First-principles data

monoclinic Co₂Sc₅(3 1 2) in C2/c, treated as non-magnetic by r²SCAN -> surface energy 1.38 J/m²
triclinic NiN₂O₆(0 1 -1) in P-1 by r²SCAN+U+rVV10 -> surface energy 0.09 J/m²
orthorhombic Bi₃Ba₆O(1 1 0) in Cmc2₁, top layer Ba, then Bi and Ba by r²SCAN+rVV10 -> surface energy 0.45 J/m²
monoclinic WCdMg₂O₆(0 1 0) in P2₁ by r²SCAN -> surface energy 1.19 J/m²
Pb3ZrTi2O9 in Pmm2, (010) surface by r²SCAN -> surface energy 0.82 J/m²
K2HgCdF6 in P21/c, (11-2) surface by r²SCAN+rVV10 -> surface energy 0.52 J/m²
trigonal NaK₃P₂O₆F₂(0001) in P-3m1 by r²SCAN -> surface energy 0.35 J/m²
triclinic IrFe₃Ca₂Ge₄(0 1 -1) in P1 by r²SCAN -> surface energy 1.20 J/m²
cubic SnPtTe(1 1 0) in P2₁3, top layer a half layer of Te, then Pt₂SnTe by r²SCAN -> surface energy 0.96 J/m²
cubic Ta₃ScN₆(1 1 1) in Ia-3 by r²SCAN -> surface energy 1.30 J/m²
orthorhombic MgTl₂Te₂(1 3 0) in Ibam by r²SCAN -> surface energy 0.19 J/m²
triclinic Ga₂BaGeSe₆(1 -2 0) in P1 by r²SCAN -> surface energy 0.44 J/m²
GeSiTe3 in P-31m, (10-13) surface by r²SCAN+D4 -> surface energy 0.22 J/m²
tetragonal CdAg₄K₂F₁₆(2 0 1) in P422 by r²SCAN (remark: perhaps lowered by a distortion) -> surface energy 0.38 J/m²
orthorhombic CdMg₂F₆(1 1 0) in Pbcn by r²SCAN+rVV10 -> surface energy 0.87 J/m²
tetragonal GaHg₂Mg₅(0 0 1) in I4/mcm by r²SCAN -> surface energy 0.66 J/m²
monoclinic IrNiGe₂(0 0 1) in P2₁/m, treated as non-magnetic by r²SCAN+rVV10 -> surface energy 1.94 J/m²
cubic Ni₂₁Ce₂B₆(1 1 0) in Fm-3m, treated as non-magnetic by r²SCAN -> surface energy 2.17 J/m²
hexagonal Fr₃OI(10-10) in P6₃/mmc, 7.0 Å thick film by PET-MAD-S 1.6 (machine-learned potential) -> surface energy 0.10 J/m²
cubic PdCd₁₆Te₁₆(1 1 0) in I-43m by r²SCAN (remark: perhaps lowered by a distortion) -> surface energy 0.24 J/m²
monoclinic CuRb₁₇C₁₈O₁₈N₁₈(2 0 -1) in C2 by r²SCAN -> surface energy 0.26 J/m²
triclinic GaFe₄Mn(1 0 0) in P-1 by r²SCAN -> surface energy 2.00 J/m²
orthorhombic KCO₂H(1 0 0) in Cmcm, 11.7 Å thick film by r²SCAN+D3(BJ) -> surface energy 0.41 J/m²
cubic SnAg₃(1 0 0) in Fm-3m, top layer a half layer of Ag, then AgSn by r²SCAN -> surface energy 0.71 J/m²
BaCu3AuTe2 in P4/nmm, (103) surface by PBEsol -> surface energy 0.50 J/m²
Cs2CaSnI6 in P21/c, (11-1) surface by r²SCAN+rVV10 -> surface energy 0.25 J/m²
rhombohedral Ru₃La₂Ge(10-14) in R-3m by PBEsol -> surface energy 1.49 J/m²
hexagonal Hf₂BAs(10-10) in P6₃/mmc by r²SCAN -> surface energy 1.73 J/m²
hexagonal InPt₂Y(10-10) in P6₃/mmc by r²SCAN -> surface energy 1.38 J/m²
orthorhombic ScBi₂S₄Br(1 0 2) in Pnma by r²SCAN+rVV10 -> surface energy 0.22 J/m²
orthorhombic NbCaO₃(0 0 1), top layer 2 O, then O by r²SCAN -> surface energy 1.37 J/m²
tetragonal InZn₂AgTe₄(1 0 2) in I-42m by r²SCAN+rVV10 -> surface energy 0.42 J/m²